{"formula": "BPTeSe3", "sg": "P1", "xc": "r²SCAN+rVV10", "cell volume (6 atoms) [Å³]": 166.1, "volume per atom [Å³]": 27.69}
{"formula": "NiPt", "sg": "P-6m2", "xc": "DFT (PBEsol)", "conventional cell volume (2 atoms) [Å³]": 26.11}
{"formula": "Bi2FeTe5", "sg": "P21/c", "xc": "r²SCAN+rVV10", "conventional cell volume [Å³]": 2090, "number of atoms in the cell": 64, "volume per atom [Å³]": 32.65}
{"formula": "Ga5AlSb4As2", "sg": "P1", "xc": "r2SCAN meta-GGA", "unit cell volume (Z = 1) [Å³]": 321.6}
{"formula": "LiMgPdPb", "sg": "F-43m", "xc": "AM05", "volume of the conventional unit cell (Z = 4) [Å³]": 284.1}
{"formula": "Mg6Pb2Si", "sg": "Immm", "xc": "r2SCAN meta-GGA", "cell volume V [Å³]": 444.2, "number of formula units Z": 2, "volume per atom [Å³]": 24.68}
{"formula": "TiAu2", "sg": "I4/mmm", "xc": "r²SCAN+rVV10", "volume of the conventional unit cell (6 atoms) [Å³]": 99.90, "volume per atom [Å³]": 16.65}
{"formula": "LiPtGa2", "sg": "Fm-3m", "xc": "r2SCAN meta-GGA", "cell volume [Å³]": 227.9, "number of atoms in the cell": 16}
{"formula": "Tl4OCl2", "sg": "I-42m", "xc": "r²SCAN+rVV10", "unit cell volume [Å³]": 416.1, "number of formula units Z": 2, "volume per atom [Å³]": 29.72}
{"formula": "BaYAgSe3", "sg": "Cmcm", "xc": "r²SCAN+rVV10", "unit-cell volume [Å³]": 640.3, "number of formula units Z": 4}
{"formula": "Eu3Pt4In4", "sg": "I-43m", "xc": "DFT (PBEsol)", "cell volume V [Å³]": 531.1, "number of formula units Z": 2}
{"formula": "Ti2Al2N", "sg": "R-3m", "xc": "DFT (PBEsol)", "unit cell volume (hexagonal axes, Z = 3) [Å³]": 212.4}